Calculated properties

- copper manganese titanium sulfide Cu₂Mn₃TiS₈ (space group R3̄m): r²SCAN log moment slope with log volume 0.74, hydrostatic bulk modulus 87.5 GPa
- P4₂/nmc ZrO₂(100) on top of R3̄c AlF₃(011̄2): r2SCAN+rVV10 work of separation 0.55 J/m², shortest distance across 2.24 Å, interface dipole 0.53 eV